DFT-r2SCAN predicts that BiTaO4 in Pnc2 has a Ps of 7.6 μC cm⁻², an upper-bound estimate of the polarization reversal barrier Eb of 20.9 meV/atom, an upper bound to the double-well depth of the polar distortion of 20.9 meV/atom and an energy of the nonpolar reference structure relative to the polar phase of 20.9 meV/atom.
r2SCAN+U gives LaV(PO4)2 in C2 a Ps of 12.1 μC cm⁻² and an upper-bound estimate of the polarization reversal barrier Eb of 1.8 meV/atom.
DFT-r2SCAN predicts that orthorhombic Bi2WO6 in Pca21 has a Ps of 72.5 μC cm⁻², an upper-bound estimate of the polarization reversal barrier Eb of 27.5 meV/atom, an upper bound to the double-well depth of the polar distortion of 27.5 meV/atom, an intrinsic coercive field Ec (upper bound) of 6.9 MV/cm and an energy of the nonpolar reference structure relative to the polar phase of 27.5 meV/atom. Measurements on Bi2WO6 (Pca21) find a spontaneous polarisation of 42 μC/cm².